When tetragonal CaPbO2S in P4mm is calculated with MACE-MPA-0 (machine-learned potential), the volume of the conventional unit cell is 98.01 Å³ and the number of formula units Z is 1.
When tetragonal Au2CuSbSe4 in I-42m is calculated with GGA-PBEsol, the unit cell volume is 398.3 Å³, the number of atoms in the cell is 16 and the volume per atom is 24.89 Å³.